Simulation summary

1. BaCuGeSr in R3m: r2SCAN+rVV10 volume of the unit cell (hexagonal axes, Z = 3) 415.3 Å³
2. Cl$_{3}$HgLi in C2/m: rVV10 volume of the unit cell (Z = 4) 492.6 Å³